{"formula": "Pb3SnS4", "sg": "C2/c", "xc": "SCAN", "remark": "doubtful: it includes the strain energy of another functional's geometry", "configurational energy relative to the ordered C2/m structure containing 42% unlike pairs [meV/atom]": -0.119}